Computed values

1. C12H14CoF2N2O8 (C2/m): r2SCAN+rVV10 conventional cell volume 710.6 Å³, number of formula units Z 2, volume per atom 9.110 Å³
2. thortveitite-type Sc2Ge2O7 (C2/m): DFT-r2SCAN volume of the conventional unit cell 274.3 Å³, number of atoms in the cell 22
3. Ti2Rh2ZnCu (C2/m): MACE-MPA-0 (machine-learned potential) conventional cell volume (Z = 2) 177.4 Å³
4. Nb2IrSi2 (P4/mbm): DFT-r2SCAN volume of the conventional unit cell 151.0 Å³, number of formula units Z 2
5. In8Ge2Sb4SeS (Amm2): PET-OMat-S (machine-learned potential) unit cell volume 1067 Å³, number of formula units Z 2
6. Ga2B4N3P3 (P3m1): rev-vdW-DF2 conventional cell volume (Z = 1) 145.7 Å³, volume per atom 12.14 Å³
7. brannerite-type copper metavanadate (C2/m): r2SCAN+U cell volume V (18 atoms) 198.0 Å³
8. NaAg3VSe4 (P-43m): r2SCAN+rVV10 unit cell volume (Z = 1) 236.5 Å³